Computed values

compound  space group  functional  result
La2PdAu3Si4  P-4m2  DFT-r2SCAN  electrons per atom (filled shells, La 5d) 2.3; band centre from the Fermi level (filled shells, La 5d) -2.81 eV; electrons per atom (filled shells, La 4f) 0.2; band centre from the Fermi level (filled shells, La 4f) -2.09 eV; electrons per atom (filled shells, Pd 4d) 9.3; band centre from the Fermi level (filled shells, Pd 4d) -3.48 eV
Mg5Pd  P4/mmm  DFT-r2SCAN  resistivity at 300 K 6 μΩ cm